Calculated properties

Formula; Space group; Functional; Spin polarisation of the electronic states near the Fermi level [%]; Largest single-site spin moment (m_max) [μB]
Ti3Pb; Pm-3n; HSE03; -5.68; 0.973